| formula | space group | case | method | remark | result | experiment |
|---|---|---|---|---|---|---|
| PtSi2 | Fm-3m, cubic | - | r2SCAN | - | mean linear expansion coefficient α at 300 K 8.335 ppm/°C; mean Gruneisen parameter ⟨γ⟩ (300 K) 1.827; C_p(300 K) 67.62 J/(mol K); entropy at 298.15 K 79.65 J/(mol K) | - |
| Ni2Sc7S2 | Imm2, orthorhombic | - | r2SCAN | - | E above hull 1 meV per atom; E_coh 4.90 eV/atom; total density of states (TDOS) at E_F 0.72 per eV per atom; unrenormalised electronic heat capacity coefficient 18.8 mJ/(mol K²); density 4.01 g/cm3 | - |
| amorphous B69Ca31 oxide | - | - | r2SCAN+rVV10 | a learned potential made the glass | vibrational entropy (300 K) 1.76 k_B per atom; vibrational zero-point energy 111 meV per atom | - |
| In8RhLa2 | P4/mmm, tetragonal | - | r2SCAN | - | E above hull 1 meV per atom; E_coh 3.54 eV/atom; total density of states (TDOS) at E_F 0.39 per eV per atom; unrenormalised electronic heat capacity coefficient 10.0 mJ/(mol K²); density 7.78 g/cm3 | - |
| SnGa2Mg8 | C2/m, monoclinic | - | r2SCAN | - | E above hull 52 meV per atom; E_coh 2.17 eV/atom; total density of states (TDOS) at E_F 0.28 per eV per atom; unrenormalised electronic heat capacity coefficient 7.2 mJ/(mol K²); density 3.21 g/cm3; ΔH_f (incl. SOC) -0.109 eV/atom | - |
| AuSc6O12 | R-3 | - | r2SCAN | - | E above hull 91 meV per atom; E_coh 6.22 eV/atom; total density of states (TDOS) at E_F 0.38 per eV per atom; unrenormalised electronic heat capacity coefficient 17.1 mJ/(mol K²); density 5.09 g/cm3; ΔH_f (incl. SOC) -2.990 eV/atom | - |
| In2HgF2 | I4/mmm, tetragonal | - | r2SCAN | - | E above hull 36 meV per atom; E_coh 2.88 eV/atom; total density of states (TDOS) at E_F 0.08 per eV per atom; unrenormalised electronic heat capacity coefficient 0.90 mJ/(mol K²); density 7.30 g/cm3; ΔH_f (incl. SOC) -1.460 eV/atom | - |
| Al2ZnCa | Cmcm, orthorhombic | - | r2SCAN | - | E above hull 40 meV per atom; E_coh 2.99 eV/atom; total density of states (TDOS) at E_F 0.30 per eV per atom; unrenormalised electronic heat capacity coefficient 2.80 mJ/(mol K²); density 3.26 g/cm3 | - |
| pyrite-type rhodium diselenide (RhSe2) | Pa-3, cubic | - | r2SCAN | - | E above hull 62 meV per atom; E_coh 3.95 eV/atom; total density of states (TDOS) at E_F 0.74 per eV per atom; unrenormalised electronic heat capacity coefficient 5.28 mJ/(mol K²); density 7.83 g/cm3 | density = 8.012 g/cm³ (pyrite, powder, X-ray density) |
| chromium titanium aluminum carbide (TiCr2AlC2) | P63/mmc, hexagonal | - | PBEsol+DMFT | - | Sommerfeld constant 17.202 mJ/(mol K²) | - |
| Rh3NiSr4O12 | Im-3m, cubic | - | r2SCAN+U | - | E above hull 41 meV per atom; total density of states (TDOS) at E_F 0.29 per eV per atom; unrenormalised electronic heat capacity coefficient 13.8 mJ/(mol K²); density 6.21 g/cm3 | - |
| AuAg5F8 | I-4, tetragonal | - | r2SCAN | - | C_V at 50 K 133 J/(mol K); C_V at 100 K 223 J/(mol K); C_V at 200 K 295 J/(mol K); C_V at 298 K 321 J/(mol K); C_V at 600 K 342 J/(mol K); C_V at 1000 K 346 J/(mol K) | - |
| AlAu3 | Immm, orthorhombic | - | r2SCAN | - | E above hull 37 meV per atom; E_coh 3.68 eV/atom; total density of states (TDOS) at E_F 0.22 per eV per atom; unrenormalised electronic heat capacity coefficient 2.08 mJ/(mol K²); density 15.21 g/cm3; ΔH_f (incl. SOC) -0.232 eV/atom | - |
| PtRu | Pmma, orthorhombic | in the FePt lattice | PBEsol+DMFT | - | Sommerfeld constant 7.178 mJ/(mol K²) | - |
| Al3Ag2 | P1, triclinic | - | r2SCAN | - | E above hull 48 meV per atom; E_coh 3.29 eV/atom; total density of states (TDOS) at E_F 0.32 per eV per atom; unrenormalised electronic heat capacity coefficient 3.80 mJ/(mol K²); density 6.00 g/cm3 | - |
| GaRuMoLi | F-43m, cubic | - | r2SCAN | - | vibrational entropy at 50 K 5.2 J/(mol K); vibrational entropy at 100 K 25.6 J/(mol K); vibrational entropy at 200 K 68.0 J/(mol K); vibrational entropy at 298 K 100.8 J/(mol K); vibrational entropy at 600 K 165.2 J/(mol K); vibrational entropy at 1000 K 215.2 J/(mol K) | - |
| ScY3Ca3Se8 | R-3m, rhombohedral | - | r2SCAN+rVV10 | - | E above hull 21 meV per atom; E_coh 5.22 eV/atom; total density of states (TDOS) at E_F 0.27 per eV per atom; unrenormalised electronic heat capacity coefficient 9.8 mJ/(mol K²); density 4.61 g/cm3 | - |
| CoSeBr | Pmmn | sheet, 1 layer | PBEsol+DMFT | - | Sommerfeld constant 3.429 mJ/(mol K²) | - |
| Ir2NiFe | P4/mmm, tetragonal | - | r2SCAN | - | E above hull 18 meV per atom; E_coh 5.99 eV/atom; total density of states (TDOS) at E_F 0.72 per eV per atom; unrenormalised electronic heat capacity coefficient 6.76 mJ/(mol K²); density 16.15 g/cm3; ΔH_f (incl. SOC) -0.107 eV/atom | - |
| strontium dialuminate (SrAl4O7) | C2/c, monoclinic | - | a learned potential, quasi-harmonic to first order, at constant pressure, on a structure that the potential relaxed and DFT didn't | - | constant-pressure heat capacity at 300 K from a machine-learning potential 200 J/(mol K) | - |
| RhBa2OF6 | Cc, monoclinic | - | r2SCAN | - | C_V at 50 K 54 J/(mol K); C_V at 100 K 120 J/(mol K); C_V at 200 K 187 J/(mol K); C_V at 298 K 215 J/(mol K); C_V at 600 K 239 J/(mol K); C_V at 1000 K 246 J/(mol K) | - |
| AgB3O5 | Pna21 | - | r2SCAN | - | vibrational entropy at 50 K 10.8 J/(mol K); vibrational entropy at 100 K 32.4 J/(mol K); vibrational entropy at 200 K 75.6 J/(mol K); vibrational entropy at 298 K 117.0 J/(mol K); vibrational entropy at 600 K 222.3 J/(mol K); vibrational entropy at 1000 K 321.3 J/(mol K) | - |
| GaV3C | Pm-3m, cubic | - | PBEsol+DMFT | - | Sommerfeld constant 41.895 mJ/(mol K²) | - |
| PdFeAcH6 | P-6m2, hexagonal | - | r2SCAN | - | E above hull 37 meV per atom; E_coh 3.26 eV/atom; total density of states (TDOS) at E_F 0.45 per eV per atom; unrenormalised electronic heat capacity coefficient 9.54 mJ/(mol K²); density 7.32 g/cm3; ΔH_f (incl. SOC) -0.332 eV/atom | - |
| Cu2NiW | P-3, trigonal | - | a learned potential, harmonic, at constant volume, without any electrons' part, on a structure that the potential relaxed and DFT didn't | - | constant-volume heat capacity C_V at 298 K (MLIP, harmonic approximation) 93.6 J/(mol K) | - |
| Ti3WAl2 | P4/mmm | - | PBEsol+DMFT | - | Sommerfeld constant 10.314 mJ/(mol K²) | - |
| IrFeTi2(110) surface | Fm-3m, cubic | thickness t = 4.3 Å | PBEsol+DMFT | - | Sommerfeld constant 12.832 mJ/(mol K²) | - |
| Sn3AlZn4Sr2 | P-4m2, tetragonal | - | r2SCAN | - | E above hull 11 meV per atom; E_coh 2.67 eV/atom; total density of states (TDOS) at E_F 0.22 per eV per atom; unrenormalised electronic heat capacity coefficient 5.2 mJ/(mol K²); density 5.87 g/cm3; ΔH_f (incl. SOC) -0.388 eV/atom | - |
| β-diniobium carbide (Nb2C) | - | - | r2SCAN | - | C_V at 50 K 8.4 J/(mol K); C_V at 100 K 28.2 J/(mol K); C_V at 200 K 48.6 J/(mol K); C_V at 298 K 59.1 J/(mol K); C_V at 600 K 69.9 J/(mol K); C_V at 1000 K 72.9 J/(mol K) | NbC0.50 (alloy): heat capacity = 7.33 cal/(mol K) (300 K) |
| Ni2Rh3Ba | P6/mmm, hexagonal | - | PBEsol+DMFT | - | Sommerfeld constant 26.718 mJ/(mol K²) | - |
| Al3AuPd4La2 | P-4m2, tetragonal | - | r2SCAN | - | E above hull 84 meV per atom; E_coh 4.68 eV/atom; total density of states (TDOS) at E_F 0.54 per eV per atom; unrenormalised electronic heat capacity coefficient 12.7 mJ/(mol K²); density 8.16 g/cm3; ΔH_f (incl. SOC) -0.832 eV/atom | - |
| TaTi3C2N2 | R-3m, rhombohedral | - | r2SCAN | - | E above hull 20 meV per atom; E_coh 7.26 eV/atom; total density of states (TDOS) at E_F 0.35 per eV per atom; unrenormalised electronic heat capacity coefficient 6.64 mJ/(mol K²); density 7.76 g/cm3; ΔH_f (incl. SOC) -1.407 eV/atom | - |